formula; space group; system; functional; remark; result; expt.
tetragonal Nb2Co2InSb; I-42d; negative charge carriers (e⁻); HSE06+SOC; -; "Seebeck coefficient at 600 K (doping 1e+18 per cm³) -670 μV/K; Seebeck coefficient at 600 K (doping 1e+19 per cm³) -473 μV/K; Seebeck coefficient at 600 K (doping 1e+20 per cm³) -280 μV/K; Seebeck coefficient at 600 K (doping 1e+21 per cm³) -112 μV/K"; -
B1 AgCl; -; -; PBE0; -; bulk modulus 43 GPa; bulk modulus = 43.4 GPa (295 K, derived from single-crystal elastic constants)
orthorhombic NdGaO3; -; -; r2SCAN meta-GGA; without LO-TO splitting; top optical phonon 695 cm⁻¹; -
orthorhombic La2Zn3Ge; Fmmm; -; r2SCAN meta-GGA; -; energy of formation -0.58 eV per atom; -
monoclinic La6Pt2Se3S; C2/m; -; r2SCAN+rVV10; -; "colour CIELAB (L*) 48; colour CIELAB (a*) 8; colour CIELAB (b*) -8; colour CIELAB (C*) 11"; -
orthorhombic CsSmSiS4; P2_12_12_1; at 300 K; r2SCAN+rVV10; -; "median speed (heat carriers along the best direction) 1.3 km/s; median lifetime (heat carriers along the best direction) 8.6 ps"; -
Ca2MnSnCl8; P2/m; -; r2SCAN+U+rVV10; -; sizes of spin moments (with spin-orbit coupling, Mn) 4.51 μB; -
rhombohedral Ga2NAs; R3m; at 3 GPa; PET-OMAD-S (machine-learned potential); -; volume 16.1 Å³ per atom; -
tetragonal YBi(PO4)2; I-4m2; Y self-interstitial, in the growth that favours it most; r2SCAN with HSE06 band edges; -; formation energy with Fermi level at valence band top (charge +3) -2.33 eV; -
orthorhombic La2PdAgZn4; Amm2; -; r2SCAN meta-GGA; metallic, and in good metals electrons carry most of the heat; "bulk over shear modulus 3.11; longitudinal sound speed 3.77 km/s; transverse sound speed 1.79 km/s; mean sound speed 2.01 km/s; Debye temperature 220 K; minimum lattice thermal conductivity 0.55 W/(m K)"; -
monoclinic CoMo2Sb2O10; C2/c; -; HSE06 hybrid DFT; -; "calculated least direct gap 2.99 eV; calculated band gap with spin-orbit coupling 2.95 eV"; -
monoclinic LiTi2Cl6; C2/m; -; r2SCAN+U+rVV10; -; magnetisation 0.18 T; -
LaAg2GaGe; P4/nmm; -; r2SCAN meta-GGA; -; "colour CIELAB (L*) 76; colour CIELAB (a*) -1; colour CIELAB (b*) 3; colour CIELAB (C*) 3"; -
orthorhombic DyNiGe2; Cmcm; (1 1 0) face, no spin; r2SCAN meta-GGA; -; work function 3.46 eV; -
tetragonal HgCdTe2; P-4m2; Hg antisite on the Cd site, in the growth that favours it most; r2SCAN+rVV10 with HSE06 band edges; -; formation energy with Fermi level in mid gap -0.01 eV; -
orthorhombic Ba2Au6GaGe; Immm; -; r2SCAN meta-GGA; -; "quadrupole coupling size (Ga) 16.1 MHz; highest NQR line (Ga) 8.24 MHz; field gradient Vzz (Ge) -2.57 ×10²¹ V/m²; quadrupole coupling size (Ge) 12.2 MHz; highest NQR line (Ge) 2.01 MHz"; -